Calculated properties

Sc₃LaS₆ (P2₁/m), (30-1)-oriented surface by r2SCAN+rVV10 → surface energy 0.72 J/m^2
CuSc₂Si₂ (C2/m), (001)-oriented surface by r²SCAN → surface energy 1.48 J/m^2
ordered In₀.₅Al₁.₅NP (P3m1), (11-20)-oriented surface, 3.5 Å thick by r²SCAN → surface energy 0.21 J/m^2
In₂PdYb (Cmcm), (001)-oriented surface, top layer In, then YbPd by r²SCAN → surface energy 1.14 J/m^2
Al₄Ni₃Mn (Cmmm), (110)-oriented surface by r²SCAN → surface energy 1.79 J/m^2
SnTe₅ (P2/m), (100)-oriented surface, 21.9 Å thick by GGA-PBEsol → surface energy 0.33 J/m^2
In₃Se (R-3m), (11-20)-oriented surface, 5.9 Å thick by rev-vdW-DF2 (remark: doubtful: it includes the strain energy of another functional's geometry) → surface energy 0.41 J/m^2
La₅As₄Br (I4/m), (310)-oriented surface by r2SCAN+rVV10 → surface energy 0.78 J/m^2
SnGa₂Te (I-42d), (110)-oriented surface by r2SCAN+rVV10 → surface energy 0.61 J/m^2
Ga₂AuAgTe₂Se₂ (C2), (20-1)-oriented surface by r2SCAN+rVV10 → surface energy 0.57 J/m^2
PdTe₂ (Cmce), (111)-oriented surface, top layer Te, then Te and 2 Pd by r2SCAN+rVV10 → surface energy 0.63 J/m^2
full-Heusler GaVFe₂, (111)-oriented surface by r²SCAN → surface energy 2.39 J/m^2
cubic perovskite TiPbO₃, (211)-oriented surface by r²SCAN → surface energy 0.85 J/m^2
CdK₄SbAs (R3m), (10-11)-oriented surface by r²SCAN → surface energy 0.19 J/m^2
FeMnMo (P4₁22), (201)-oriented surface by r²SCAN → surface energy 2.43 J/m^2
HfCuSiAs (P4/nmm), (113) surface by r²SCAN → surface energy 1.50 J/m^2